First-principles data

compound	space group	functional	result
Au3Ge	Pm-3m	rMS-RPBEl	unit cell volume 69.83 Å³; number of atoms in the cell 4
La3AlO	Pm-3m	r2SCAN	unit cell volume 127.9 Å³; number of atoms in the cell 5; volume per atom 25.59 Å³
Au3Zn	P-6m2	LDA	unit cell volume (4 atoms) 64.10 Å³
tin diselenide	C2/c	PBEsol	unit cell volume (48 atoms) 1506 Å³; volume per atom 31.39 Å³
indium antimonide-I	-	PBE+D4	unit cell volume 279.8 Å³; number of formula units Z 4
RuSbAs	P21/c	PET-OMAD-S (machine-learned potential)	unit cell volume (Z = 4) 232.8 Å³; volume per atom 19.40 Å³
cubic Laves phase HfCo2	-	MS2	unit cell volume (24 atoms) 321.6 Å³
RbPtGe2	Cmcm	r2SCAN	unit cell volume (Z = 4) 398.2 Å³
Pd6AgAu3Sn2	Cm	r2SCAN	unit cell volume 397.9 Å³; number of atoms in the cell 24
SrMg2In3	Cmcm	r2SCAN	unit cell volume (Z = 4) 664.3 Å³
NbCuIn2	P4/mmm	r2SCAN	unit cell volume (Z = 1) 71.96 Å³
In2Ga3BSb6	P3m1	PBE	unit cell volume (Z = 1) 366.0 Å³